Computed values

1L-ZrS3/palladium(110) interface / r2SCAN+rVV10 (remark: the sheet didn't stay whole) / ideal work of separation (unrelaxed): 2.26 J/m^2 / interface distance d: 1.86 angstrom / contact work function: 4.90 eV
monolayer MoTe2 on Rh(110) / r2SCAN+rVV10 / ideal work of separation (unrelaxed): 1.747 J/m^2 / interface distance d: 2.277 angstrom / contact work function: 4.541 eV
1L-SnS/titanium nitride (100) interface / r2SCAN+rVV10 / ideal work of separation (unrelaxed): 0.655 J/m^2 / interface distance d: 2.977 angstrom / contact work function: 2.796 eV / vacuum level shift on adding the 2D layer: 0.517 eV
1L-SnSe2/cobalt disilicide (110) interface / r2SCAN+rVV10 (remark: the sheet didn't stay whole) / ideal work of separation (unrelaxed): 3.431 J/m^2 / interface distance d: 1.935 angstrom / contact work function: 5.038 eV / vacuum level shift on adding the 2D layer: 0.370 eV
1L-HfS2/nickel ditelluride interface / r2SCAN+rVV10 / ideal work of separation (unrelaxed): 0.277 J/m^2 / interface distance d: 3.377 angstrom / contact work function: 4.646 eV / vacuum level shift on adding the 2D layer: 0.515 eV
1L-Sb2Te3/chromium(110) interface / r2SCAN+rVV10 (remark: the sheet didn't stay whole) / ideal work of separation (unrelaxed): 3.71 J/m^2 / interface distance d: 2.12 angstrom / contact work function: 4.95 eV / vacuum level shift on adding the 2D layer: -0.471 eV
1L-WSe2/molybdenum(111) interface / r2SCAN+rVV10 / ideal work of separation (unrelaxed): 1.292 J/m^2 / interface distance d: 2.182 angstrom / contact work function: 4.030 eV / vacuum level shift on adding the 2D layer: 0.162 eV
1L-SnS/gallium(010) interface / r2SCAN+rVV10 (remark: the sheet didn't stay whole) / ideal work of separation (unrelaxed): 0.966 J/m^2 / interface distance d: 2.639 angstrom / contact work function: 4.860 eV / vacuum level shift on adding the 2D layer: -0.792 eV
1L-MoSe2/rhodium(110) interface / r2SCAN+rVV10 / ideal work of separation (unrelaxed): 1.514 J/m^2 / interface distance d: 2.251 angstrom / contact work function: 4.544 eV
1L-GaSe/nickel(100) interface / r2SCAN+rVV10 / ideal work of separation (unrelaxed): 1.132 J/m^2 / interface distance d: 2.165 angstrom / contact work function: 5.045 eV / vacuum level shift on adding the 2D layer: -0.765 eV
1L-WS2/platinum ditelluride interface / r2SCAN+rVV10 / ideal work of separation (unrelaxed): 0.278 J/m^2 / interface distance d: 3.50 angstrom / contact work function: 4.39 eV / vacuum level shift on adding the 2D layer: 0.0748 eV
monolayer WS2 on W(110) / r2SCAN+rVV10 / ideal work of separation (unrelaxed): 1.54 J/m^2 / interface distance d: 2.38 angstrom / contact work function: 4.90 eV / vacuum level shift on adding the 2D layer: -0.375 eV
1L-BiOCl/1T-TaS2 interface / r2SCAN+rVV10 / ideal work of separation (unrelaxed): 0.232 J/m^2 / interface distance d: 3.19 angstrom / contact work function: 5.20 eV
1L-GeSe/1T-TaS2 interface / r2SCAN+rVV10 / ideal work of separation (unrelaxed): 0.361 J/m^2 / interface distance d: 3.141 angstrom / contact work function: 5.193 eV
1L-TiS3/copper(100) interface / r2SCAN+rVV10 (remark: the sheet didn't stay whole) / ideal work of separation (unrelaxed): 2.123 J/m^2 / interface distance d: 2.135 angstrom / contact work function: 4.652 eV / vacuum level shift on adding the 2D layer: 0.446 eV
1L-GeS/ruthenium(10-10) interface / r2SCAN+rVV10 (remark: the sheet didn't stay whole) / ideal work of separation (unrelaxed): 4.110 J/m^2 / interface distance d: 1.502 angstrom / contact work function: 4.859 eV / vacuum level shift on adding the 2D layer: -0.964 eV
1L-PtSe2/rhodium(100) interface / r2SCAN+rVV10 / ideal work of separation (unrelaxed): 2.003 J/m^2 / interface distance d: 2.159 angstrom / contact work function: 5.208 eV / vacuum level shift on adding the 2D layer: -0.140 eV
monolayer SnO on W(100) / r2SCAN+rVV10 (remark: the sheet didn't stay whole) / ideal work of separation (unrelaxed): 2.52 J/m^2 / interface distance d: 2.52 angstrom / contact work function: 4.22 eV / vacuum level shift on adding the 2D layer: -0.0962 eV
monolayer MoTe2 on Nb(110) / r2SCAN+rVV10 / ideal work of separation (unrelaxed): 1.53 J/m^2 / interface distance d: 2.61 angstrom / contact work function: 4.67 eV / vacuum level shift on adding the 2D layer: -0.408 eV
1L-Sb2Te3/ruthenium(0001) interface / r2SCAN+rVV10 (remark: the sheet didn't stay whole) / ideal work of separation (unrelaxed): 2.10 J/m^2 / interface distance d: 2.30 angstrom / contact work function: 4.97 eV / vacuum level shift on adding the 2D layer: -0.578 eV
1L-PtSe2/lead(111) interface / r2SCAN+rVV10 / ideal work of separation (unrelaxed): 0.507 J/m^2 / interface distance d: 3.062 angstrom / contact work function: 3.907 eV
1L-HfS2/ruthenium(0001) interface / r2SCAN+rVV10 / ideal work of separation (unrelaxed): 1.636 J/m^2 / interface distance d: 2.112 angstrom / contact work function: 5.073 eV / vacuum level shift on adding the 2D layer: 0.019 eV
1L-WS2/niobium nitride (100) interface / r2SCAN+rVV10 / ideal work of separation (unrelaxed): 1.012 J/m^2 / interface distance d: 2.816 angstrom / contact work function: 3.205 eV / vacuum level shift on adding the 2D layer: 0.902 eV
1L-MoS2/antimony(0001) interface / r2SCAN+rVV10 / ideal work of separation (unrelaxed): 0.267 J/m^2 / interface distance d: 3.39 angstrom / contact work function: 4.23 eV / vacuum level shift on adding the 2D layer: 0.203 eV